First-principles data

formula	space group	theory	calculated band gap Eg [eV]
monoclinic AgSn₂BrCl₄	C2/m, no. 12	HSE06	3.31